DFT-PBEsol gives WP2 [C2/m] a unit cell volume of 173.5 Å³ and a number of formula units Z of 4.
DFT-PBEsol predicts that monoclinic TiWNiAl5 [P2] has a unit cell volume of 115.7 Å³ and a number of atoms in the cell of 8.
DFT-r2SCAN predicts that GdB2 [Fd-3m] has a unit cell volume (Z = 8) of 287.5 Å³ and a volume per atom of 11.98 Å³.
r2SCAN-L predicts that orthorhombic TlPbI3 [Cmcm] has a cell volume V of 850.4 Å³, a number of atoms in the cell of 20 and a volume per atom of 42.52 Å³.
DFT-PBEsol predicts that rock-salt ScP [Fm-3m] has a conventional cell volume of 144.8 Å³ and a number of formula units Z of 4.
MACE-MPA-0+D3(BJ) (machine-learned potential) predicts that LuGa2AlO6 [R3] has a unit-cell volume (hexagonal axes, Z = 3) of 306.5 Å³.
DFT-r2SCAN predicts that orthorhombic LaPu2N4 [Cmc21] has a volume of the conventional unit cell (Z = 4) of 430.9 Å³.
DFT-r2SCAN predicts that orthorhombic Cs2TiSe3 [Cmcm] has a unit cell volume (24 atoms) of 849.3 Å³ and a volume per atom of 35.39 Å³.
PET-MAD-S 1.6 (machine-learned potential) gives trigonal Cd3Zn3SeTe5 [P3m1] a conventional cell volume of 369.3 Å³ and a number of formula units Z of 1.
DFT-PBEsol predicts that tetragonal TiFe2Cr [P4/mmm] has a unit cell volume (Z = 1) of 46.57 Å³ and a volume per atom of 11.64 Å³.
r2SCAN+D3(BJ) predicts that trigonal HfZrTiTe6 [P312] has a unit cell volume of 265.7 Å³ and a number of atoms in the cell of 9.
DFT-PBEsol gives tetragonal TiTe3 [P4/mmm] a unit cell volume of 109.8 Å³ and a number of atoms in the cell of 4.